MgRhAu [Cm]
functional: r2SCAN meta-GGA
⟨ε2^inter⟩ (800–2500 nm): 38

LaYC [Pmmn]
functional: r2SCAN+rVV10
⟨ε2^inter⟩ (800–2500 nm): 13

VNiIr6 [Fmmm]
functional: r2SCAN meta-GGA
⟨ε2^inter⟩ (800–2500 nm): 95

ScRu2Si2 [I4/mmm]
functional: r2SCAN meta-GGA
⟨ε2^inter⟩ (800–2500 nm): 24

LaPt3Au9 [C2/m]
functional: r2SCAN meta-GGA
⟨ε2^inter⟩ (800–2500 nm): 35

TiTaInC [P-6m2]
functional: r2SCAN meta-GGA
⟨ε2^inter⟩ (800–2500 nm): 33

Pd2Tl [Pnma]
functional: r2SCAN meta-GGA
⟨ε2^inter⟩ (800–2500 nm): 37

Zr6In5Ga [Immm]
functional: r2SCAN meta-GGA
⟨ε2^inter⟩ (800–2500 nm): 23

Ba3Pd2As2 [Immm]
functional: r2SCAN+rVV10
⟨ε2^inter⟩ (800–2500 nm): 7.7

Ba2RhCu [Amm2]
functional: r2SCAN meta-GGA
⟨ε2^inter⟩ (800–2500 nm): 25

Zr2Pd4Al3 [C2/m]
functional: r2SCAN meta-GGA
⟨ε2^inter⟩ (800–2500 nm): 34

Mg7Bi3N2 [Cmmm]
functional: r2SCAN+rVV10
⟨ε2^inter⟩ (800–2500 nm): 5.6

MgAg12Al3 [P4/mmm]
functional: r2SCAN meta-GGA
⟨ε2^inter⟩ (800–2500 nm): 19

Pd5Sn [Cmme]
functional: r2SCAN meta-GGA
⟨ε2^inter⟩ (800–2500 nm): 53

ScZrRuCu [P4mm]
functional: r2SCAN meta-GGA
⟨ε2^inter⟩ (800–2500 nm): 22

SrPtGa [Pnma]
functional: r2SCAN meta-GGA
⟨ε2^inter⟩ (800–2500 nm): 30

Y4Pd2Cu [R-3m]
functional: r2SCAN meta-GGA
⟨ε2^inter⟩ (800–2500 nm): 41

V5Si3 [I4/mcm]
functional: r2SCAN meta-GGA
⟨ε2^inter⟩ (800–2500 nm): 46

V2W3Al [C2/m]
functional: r2SCAN meta-GGA
⟨ε2^inter⟩ (800–2500 nm): 52